Simulation summary

According to DFT (r2SCAN), CrB-type tantalum monoboride(130) has an E_vac − EF of 4.7 eV. In experiments on TaB (Cmcm), the work function is 2.9 eV.